DFT results

crystal, symmetry, method, permittivity at 633 nm (ε1), permittivity at 633 nm (ε2)
Pd3Cu, Imm2, r²SCAN, -9.0, 21
Sc₃Hf₃TaN₈, #166, r²SCAN, 1.5, 0.79